Simulation summary

Q: What does vdW-DF-cx give for ilmenite NiTiO3 (#148) (remark: doubtful: it includes the strain energy of another functional's geometry)?
A: The formation energy is -2.28 eV/atom.
In the lab, it shows a formation enthalpy of -1202.4 kJ/mol (298 K).

Task: estimate the r2SCAN+rVV10 result for In5P3Te3 (Pmm2).
Answer: formation energy -0.37 eV/atom

Q: What does PET-OMAD-S (machine-learned potential) give for LiHfPtIn (F-43m)?
A: The formation energy is -0.73 eV/atom.

Q: What does DFT-r2SCAN give for W2MoN5 (Cm)?
A: The formation energy is -0.47 eV/atom.

Q: What does DFT-r2SCAN give for rhombohedral Ac3 Al4 La1 O12 (#166)?
A: The formation energy is -3.60 eV/atom.

Task: estimate the DFT-PBEsol result for tetragonal Br2 F4 Rb2 S1 (#139).
Answer: formation energy -1.77 eV/atom

Task: estimate the r2SCAN+D3 result for CsCl-type LaAg.
Answer: formation energy -0.24 eV/atom

Task: estimate the r2SCAN+U result for trigonal Cr1 La1 O6 Se1 (#163).
Answer: formation energy -2.17 eV/atom

Task: estimate the DFT-r2SCAN result for cubic F6 Na1 Sc1 Tl2 (#225).
Answer: formation energy -3.12 eV/atom

Task: estimate the WC result for AlAsO4 (P1) (remark: doubtful: it includes the strain energy of another functional's geometry).
Answer: formation energy -1.60 eV/atom
In the lab, AlAsO4 (P3121) shows a formation enthalpy of -1431.1 kJ/mol (298.15 K).

Task: estimate the PET-OMAD-S (machine-learned potential) result for rhombohedral As2 Ga5 N2 Sb1 (#160).
Answer: formation energy -0.02 eV/atom

Q: What does DFT-PBEsol give for rhombohedral Cl6 In1 Na2 Sc1 (#146) (R3 configuration, 50% heteroatomic pairs)?
A: The formation energy is -1.77 eV/atom.

Q: What does DFT-r2SCAN give for a substitutionally disordered alloy of InxMo1−xN (x = 0.938) (#186)?
A: The formation energy is -0.08 eV/atom.

Q: What does DFT-HSE06 give for tetragonal Ga1 Nb1 Zn2 (#123) (remark: doubtful: it includes the strain energy of another functional's geometry)?
A: The formation energy is -0.32 eV/atom.

Q: What does r2SCAN+rVV10 give for NbOsTe4 (Pmn21)?
A: The formation energy is -0.33 eV/atom.

Task: estimate the r2SCAN+rVV10 result for C26H20Mn2N4O12P2 (P-1).
Answer: formation energy -0.57 eV/atom